DFT results

According to r2SCAN, Ca2Ag4ZnGa3 in P-4m2, No. 115 has an electrons per atom (filled shells, Ag 4d) of 9.8, a band centre from the Fermi level (filled shells, Ag 4d) of -5.32 eV, an electrons per atom (filled shells, Zn 3d) of 10, a band centre from the Fermi level (filled shells, Zn 3d) of -7.52 eV, an electrons per atom (filled shells, Ga 4s) of 1.5 and a band centre from the Fermi level (filled shells, Ga 4s) of -6.35 eV.
At the r2SCAN level, K4RhIr3Se8 in R-3m shows an electrons per atom (filled shells, Se 4p) of 4.6 and a band centre from the valence band top (filled shells, Se 4p) of -3.35 eV.
According to r²SCAN+rVV10, C9H9NO5S in P-1, No. 2 has an electrons per atom (filled shells, N 2p) of 3.5, a band centre from the valence band top (filled shells, N 2p) of -6.68 eV, an electrons per atom (filled shells, S 3p) of 1.3 and a band centre from the valence band top (filled shells, S 3p) of -6.38 eV.
According to r²SCAN+U, Fe8SiO12 in P21/m, No. 11 has an electrons per atom (filled shells, Fe 3d) of 5.9, a band centre from the valence band top (filled shells, Fe 3d) of -5.17 eV, an electrons per atom (filled shells, Si 3p) of 0.9, a band centre from the valence band top (filled shells, Si 3p) of -6.36 eV, an electrons per atom (filled shells, O 2p) of 5.2 and a band centre from the valence band top (filled shells, O 2p) of -4.55 eV.
At the r2SCAN level, YRuSn3 in I4mm, No. 107 shows an electrons per atom (filled shells, Sn 5p) of 2.6 and a band centre from the Fermi level (filled shells, Sn 5p) of -3.21 eV.
At the r²SCAN+rVV10 level, Tl2Sc2PaSe6 in C2/m, No. 12 shows an electrons per atom (filled shells, Tl 6s) of 1.9, a band centre from the valence band top (filled shells, Tl 6s) of -5.56 eV, an electrons per atom (filled shells, Tl 6p) of 0.9, an electrons per atom (filled shells, Sc 3d) of 1.6, an electrons per atom (filled shells, Pa 6d) of 2.5 and an electrons per atom (filled shells, Pa 5f) of 1.8.
According to r2SCAN, Ca2AuP in P21/m, No. 11 has an electrons per atom (filled shells, Au 5d) of 9.8, a band centre from the valence band top (filled shells, Au 5d) of -4.21 eV, an electrons per atom (filled shells, P 3p) of 4.8 and a band centre from the valence band top (filled shells, P 3p) of -1.78 eV.
At the r2SCAN level, Na3Hg2 in P42/mnm, No. 136 shows an electrons per atom (filled shells, Hg 5d) of 10 and a band centre from the Fermi level (filled shells, Hg 5d) of -7.61 eV.